DFT results

| crystal | symmetry | theory | highest spin moment in any atom-centred sphere [μ_B] |
|---|---|---|---|
| Mn2Pd3In | #65 | r²SCAN | 4.15 |